Formula & Space group & Theory & 5d-projected local density of states at the Fermi level per eV per tungsten atom & 4d-projected local density of states at the Fermi level per eV per molybdenum atom & 3d-projected local density of states at the Fermi level per eV per iron atom \\
\hline
WMo3Fe8 & P3m1 & r²SCAN & 0.74 & 0.82 & 0.54 \\